First-principles data

LaGaOS2 (Pca21) by r2SCAN => cell volume per atom 20.2 A^3/atom
ScNi2Si (P63/mmc) by r2SCAN => Ni NQCC (absolute value) 7.93 MHz, highest pure quadrupole resonance frequency of nickel 3.97 MHz, principal EFG component V_zz at the Si site 4.79 ×10²¹ V/m², EFG asymmetry parameter η at the Si site 0.00
double perovskite Ba2ZnMoO6 by r2SCAN => second-order elastic constant C11 191 GPa, second-order elastic constant C12 116 GPa, second-order elastic constant C44 88.8 GPa
C18H20Cd2N10O12 (P-1) by HSE06 => calculated minimum direct energy gap 4.16 eV, calculated band gap with SOC 4.13 eV
Ca2Ag3Au2 (C2/m) by r2SCAN => Ag 4d orbital occupancy per atom 9.9, barycentre of the filled part of the Ag 4d band referenced to the Fermi energy -4.83 eV, Au 5d orbital occupancy per atom 9.8, barycentre of the filled part of the Au 5d band referenced to the Fermi energy -4.78 eV
AuZrAsO5 (C2/c) by PBEsol => softest optical mode frequency at q = 0 (negative if unstable) -152.2 cm⁻¹, ⟨ε_∞⟩ 4.878, n_∞ (orientational average) 2.209
TiRhCuZn (F-43m) by r2SCAN => Zn 3d orbital occupancy per atom 10, barycentre of the filled part of the Zn 3d band referenced to the Fermi energy -7.30 eV
YCuS2 (Pnma), sulfur vacancy (VS), 4c position, (x, y, z) = (0.3, 0.25, 0.26), growth chemical potentials minimizing the defect's E_form by r²SCAN with HSE06 band edges (remark: further charges may be stable) => E_form at the VBM (q = +2) 0.65 eV, E_form at the VBM (q = +1) 2.06 eV, E_form at the VBM (q = 0) 3.27 eV, E_form at the VBM (q = -1) 6.00 eV, E_form at the VBM (q = -2) 8.98 eV